Calculated properties

Task: estimate the DFT-r2SCAN result for Lu$_{3}$Ni$_{6}$Si$_{2}$ (space group Im-3m, no. 229).
Answer: volume of the conventional unit cell 634.0 Å³ and number of atoms in the cell 44

Q: What does DFT-PBEsol give for AlMo$_{2}$N (space group P6$_{3}$/mmc, no. 194)?
A: The volume of the conventional unit cell is 100.5 Å³ and the number of atoms in the cell is 8.